crystal & symmetry & functional & result \\
\hline
KAgPO4 & Pna21 & DFT-r2SCAN & ΔE to next VB (same spin) 0.00 eV \\
RaRu2O6 & P-31m & DFT-r2SCAN & ΔE to next VB (same spin) 0.58 eV \\
NiAu2(CN)8·8H2O & P-1 & r2SCAN+rVV10 & ΔE to next VB (same spin) 0.28 eV; energy distance to the opposite-spin VBM 0.21 eV \\
hexagonal NpSeF & P$\bar{6}$m2 & DFT-r2SCAN & ΔE to next VB (same spin) 0.00 eV \\